{"formula": "CrAg2Br6", "sg": "R-3", "xc": "r²SCAN+rVV10+SOC", "mean density of states in a window of roughly ±0.2 eV centred on EF [states/eV per atom]": 0.786, "highest spin magnetic moment among all atomic sites [μB]": 3.040, "largest absolute orbital contribution to an atom's magnetic moment [μB]": 0.015}
{"formula": "Sn3HgCs2S8", "sg": "P212121", "xc": "r2SCAN meta-GGA", "crystal cohesive energy [eV atom⁻¹]": 3.26}